Simulation summary

Calculations on amorphous Nb53La47 oxide with r2SCAN+rVV10 (remark: a learned potential made the glass) yield a S_vib(300 K) of 2.66 k_B per atom and a phonon zero-point energy of 63.9 meV per atom.
Calculations on a-Te₄₄Ge₂₆Se₂₅As₅ with r2SCAN+rVV10 (remark: a learned potential made the glass) yield a S_vib(300 K) of 5.36 k_B per atom and a phonon zero-point energy of 23.2 meV per atom.
Calculations on a-Al₀.₆Y₀.₂₆Si₀.₁₄O₀.₉₂N₀.₄₃ with r2SCAN+rVV10 (remark: a learned potential made the glass) yield a S_vib(300 K) of 1.80 k_B per atom and a phonon zero-point energy of 86.1 meV per atom.
Calculations on a-Si₀.₉₃Al₀.₀₇O₀.₅₉N₀.₉₂ with r2SCAN+rVV10 (remark: a learned potential made the glass) yield a S_vib(300 K) of 1.32 k_B per atom and a phonon zero-point energy of 108 meV per atom.
With r²SCAN, we obtain for amorphous Zr71Ta19Cu10 (remark: a learned potential made the glass; some cells are partly ordered) a S_vib(300 K) of 4.86 k_B per atom and a phonon zero-point energy of 23.7 meV per atom.
With r2SCAN+rVV10, we obtain for a-C₀.₆B₀.₃H₀.₁ (mass density 1.807 g cm⁻³) (remark: a learned potential made the glass) a S_vib(300 K) of 0.844 k_B per atom and a phonon zero-point energy of 158 meV per atom.
With r2SCAN+rVV10, we obtain for a-Al₂O₃-SiO₂-K₂O (molar ratio 46.3:37.4:16.3) (remark: a learned potential made the glass; the cells have voids) a S_vib(300 K) of 2.00 k_B per atom and a phonon zero-point energy of 88.1 meV per atom.
With r2SCAN+rVV10, we obtain for a-Ge₂₂.₂₂Sb₂₂.₂₂Se₅₅.₅₆ (remark: a learned potential made the glass) a S_vib(300 K) of 5.08 k_B per atom and a phonon zero-point energy of 24.8 meV per atom.
With r2SCAN+rVV10, we obtain for a-Al₂O₃-SiO₂ (33.3 mol% SiO₂, balance Al₂O₃) (remark: a learned potential made the glass) a S_vib(300 K) of 1.58 k_B per atom and a phonon zero-point energy of 94.4 meV per atom.
With r2SCAN+rVV10, we obtain for a-Se₈₉Sb₁₁ a S_vib(300 K) of 5.45 k_B per atom and a phonon zero-point energy of 23.2 meV per atom.
Calculations on a-Si₀.₉Zr₀.₁O₁.₄₅N₀.₃₆ with r2SCAN+rVV10 (remark: a learned potential made the glass) yield a S_vib(300 K) of 1.64 k_B per atom and a phonon zero-point energy of 102 meV per atom.
With r2SCAN+rVV10, we obtain for a-Al₀.₄₉Si₀.₃₄La₀.₁₇O₁.₄₈N₀.₁₃ (remark: a learned potential made the glass) a S_vib(300 K) of 1.84 k_B per atom and a phonon zero-point energy of 90.2 meV per atom.
With r2SCAN+rVV10, we obtain for a-HfO₂-TiO₂-ZrO₂-Y₂O₃ (molar ratio 33.5:29.2:29.2:8.1) (remark: a learned potential made the glass) a S_vib(300 K) of 2.31 k_B per atom and a phonon zero-point energy of 68.7 meV per atom.
With r2SCAN+rVV10, we obtain for a-Si₀.₅₃Y₀.₂₄Zr₀.₂₃O₁.₁₄N₀.₄₉ (remark: a learned potential made the glass) a S_vib(300 K) of 1.92 k_B per atom and a phonon zero-point energy of 87.7 meV per atom.
With r²SCAN, we obtain for Ni₆₅Ti₃₅ metallic glass (remark: a learned potential made the glass; some cells are partly ordered) a S_vib(300 K) of 3.66 k_B per atom and a phonon zero-point energy of 35.5 meV per atom.
Calculations on a-As₄₅Se₃₈S₁₇ with r2SCAN+rVV10 (remark: a learned potential made the glass) yield a S_vib(300 K) of 4.73 k_B per atom and a phonon zero-point energy of 29.5 meV per atom.